Compound, Space group, Theory, Result
"AlAs(110)/trigonal Si3N4(10-10) stack, coincidence cell 2", -, r²SCAN+rVV10, work of separation 1.81 J/m²; shortest distance across 1.78 Å; interface dipole 0.718 eV
IrV, Cmmm, r²SCAN, reflectance (450 nm) 63 %; reflectance (550 nm) 62 %; reflectance (633 nm) 61 %; reflectance (650 nm) 61 %